Within DFT (PBE), SiC (silicon carbide) [#156] is found to have a unit-cell volume (Z = 5) of 105.0 Å³ and a volume per atom of 10.50 Å³.